{"formula": "Sc1 Sr1 Te4 Y1", "sg": "P2/m", "xc": "r2SCAN", "softest optical mode frequency at q = 0 (negative if unstable) [cm-1]": 49.45}
{"formula": "O4 Si1 Ti1", "sg": "I-4", "case": "-1% biaxial strain parallel to (001)", "xc": "PBEsol", "softest optical mode frequency at q = 0 (negative if unstable) [cm-1]": -30.21}
{"formula": "Co1 Ni1 P4 W2", "sg": "P-3m1", "xc": "r2SCAN", "softest optical mode frequency at q = 0 (negative if unstable) [cm-1]": 97.68}
{"formula": "L12 TiIr3", "sg": "Pm-3m", "case": "at 5 GPa", "xc": "HSE06", "softest optical mode frequency at q = 0 (negative if unstable) [cm-1]": 138.1}
{"formula": "Ga6 In1 P7", "sg": "R3m", "xc": "PET-OMAD-S (machine-learned potential)", "softest optical mode frequency at q = 0 (negative if unstable) [cm-1]": 36.87}
{"formula": "Sc2GeSe", "sg": "R-3m", "case": "+3.38% shear strain between [0001] and [1-100]", "xc": "LDA", "softest optical mode frequency at q = 0 (negative if unstable) [cm-1]": 154.9}
{"formula": "CrAuTe4", "sg": "P2/m", "xc": "r2SCAN", "remark": "not the ground state", "softest optical mode frequency at q = 0 (negative if unstable) [cm-1]": 49.90}
{"formula": "Bi2 O7 Te2", "sg": "C2/m", "case": "-2% uniaxial deformation along [100]", "xc": "PBEsol", "softest optical mode frequency at q = 0 (negative if unstable) [cm-1]": -76.65, "direction-averaged optical dielectric constant": 5.397, "orientationally averaged refractive index in the long-wavelength limit": 2.323}